A native Cu interstitial in Cu2SiTe3 in Cc, #9 (under the most favorable growth conditions for the defect) was studied in r2SCAN+rVV10 with HSE06 band edges (remark: further charges may be stable), where its formation energy with Fermi level in mid gap equals 1.20 eV.

Ca2RhIr4B4 in Fmmm, #69 was studied in r²SCAN, where its bulk modulus equals 188 GPa.